1. SrV4N2Se4 (space group P4/mmm): the learned potential PET-OMATPES, at its own relaxed structure and not DFT's equilibrium volume predicted by a machine-learned interatomic potential 19.83 Å³/atom, MLIP formation energy (MLIP-relaxed structures) -1.228 eV/atom, energy relative to competing phases from a machine-learning potential at its own optimized geometries 129 meV/atom
2. orthorhombic ScAlSiO5 (space group Pnma): the learned potential PET-MAD, at its own relaxed structure and not DFT's equilibrium volume predicted by a machine-learned interatomic potential 11.97 Å³/atom, MLIP formation energy (MLIP-relaxed structures) -3.352 eV/atom, energy relative to competing phases from a machine-learning potential at its own optimized geometries 53 meV/atom